Calculated properties

[DFT (r2SCAN)] cubic BaYMg4 (#216): energy above the hull (EAH) = 53 meV/atom, cohesive energy (E_coh) = 2.22 eV per atom, N(EF) = 0.66 per eV per atom, γ_bare = 9.36 mJ/(mol K²), volumetric mass density = 3.04 g/cc
[PBEsol+DMFT] tetragonal Zr2TaRh (#123): electronic specific heat coefficient = 8.284 mJ/(mol K²)
[DFT (r2SCAN)] tetragonal TaW7 (#123): vibrational entropy at 50 K = 16.0 J/(mol K), vibrational entropy at 100 K = 76.0 J/(mol K), vibrational entropy at 200 K = 184.0 J/(mol K), vibrational entropy at 298 K = 257.6 J/(mol K), vibrational entropy at 600 K = 392.8 J/(mol K), vibrational entropy at 1000 K = 494.4 J/(mol K)
[DFT (r2SCAN)] orthorhombic Th2Cd3Pb3 (#47): energy above the hull (EAH) = 15 meV/atom, cohesive energy (E_coh) = 3.24 eV per atom, N(EF) = 0.55 per eV per atom, γ_bare = 10.32 mJ/(mol K²), volumetric mass density = 10.86 g/cc, formation energy per atom including spin-orbit coupling = -0.312 eV per atom
[DFT (r2SCAN)] orthorhombic MgFe5Rh6 (#71): energy above the hull (EAH) = 0.0 meV/atom, cohesive energy (E_coh) = 5.11 eV per atom, N(EF) = 0.53 per eV per atom, γ_bare = 15.0 mJ/(mol K²), volumetric mass density = 9.38 g/cc
[r²SCAN, harmonic, at constant volume] Zr4FeN2 (Cmcm): harmonic heat capacity CV at 298 K (r2SCAN) = 150.5 J/(mol K)
[PBEsol+DMFT] orthorhombic Ni2Co3Ru5 (#38), Amm2 ordering, 60% unlike pairs: electronic specific heat coefficient = 57.00 mJ/(mol K²)
[DFT (r2SCAN)] monoclinic Ba2Pt6SnSi (#12): energy above the hull (EAH) = 36 meV/atom, cohesive energy (E_coh) = 5.41 eV per atom, N(EF) = 0.26 per eV per atom, γ_bare = 6.2 mJ/(mol K²), volumetric mass density = 11.75 g/cc, formation energy per atom including spin-orbit coupling = -0.760 eV per atom